{"formula": "monoclinic HgIn₄Te₂Se(101̄)", "sg": "No. 10", "case": "terminated by In over HgTe", "xc": "r2SCAN+rVV10", "E_vac − E_F [eV]": 4.16}
{"formula": "orthorhombic Ba₃Pt₄In₄(100)", "sg": "No. 71", "case": "terminated by Ba₃Pt₄In₄ over Ba₃Pt₄In₄", "xc": "DFT-r2SCAN", "E_vac − E_F [eV]": 3.14}
{"formula": "monoclinic Ca₂Pt₂Ge(110)", "sg": "No. 15", "case": "terminated by Ca over Pt", "xc": "DFT-r2SCAN", "E_vac − E_F [eV]": 2.41}
{"formula": "tetragonal YCu₂O₄(110)", "sg": "No. 88", "case": "terminated by O over 2 Cu", "xc": "DFT-r2SCAN", "E_vac − E_F [eV]": 5.49}
{"formula": "Ta4V9", "sg": "R-3m", "case": "(11-23) surface", "xc": "DFT-r2SCAN", "E_vac − E_F [eV]": 3.85}
{"formula": "orthorhombic RuSbAs(011)", "sg": "No. 31", "case": "terminated by half a plane of Sb over As", "xc": "DFT-r2SCAN", "E_vac − E_F [eV]": 4.84}
{"formula": "La3Pt2Zn3", "sg": "Cmcm", "case": "(010) surface", "xc": "DFT-r2SCAN", "E_vac − E_F [eV]": 3.07}
{"formula": "orthorhombic SrAuIn(010)", "sg": "No. 62", "case": "4.7 Å film", "xc": "DFT-PBEsol", "E_vac − E_F [eV]": 3.05}
{"formula": "Mg2Cu", "sg": "Fddd", "case": "(011) surface, ending in Mg over Cu", "xc": "DFT-r2SCAN", "E_vac − E_F [eV]": 3.74}
{"formula": "CaLaS2", "case": "(110) film, about 12 Å thick ({100} on the underlying cubic axes), with Sr for the outermost Ca", "xc": "DFT-HSE06", "E_vac − E_F [eV]": 1.60}
{"formula": "Zr2ZnN", "sg": "Cmcm", "case": "(001) surface, ending in Zr2ZnN over Zr2ZnN", "xc": "DFT-r2SCAN", "E_vac − E_F [eV]": 3.44}
{"formula": "tetragonal Ru₃Nb₄O₁₄(102)", "sg": "No. 136", "xc": "DFT-r2SCAN", "E_vac − E_F [eV]": 5.20}